First-principles data

Calculations on NiWB2 [Pnma] with DFT (r2SCAN) yield a DOS at the Fermi level (SOC included) of 0.21 per eV per atom and a cohesive energy including spin-orbit coupling of 6.46 eV/atom.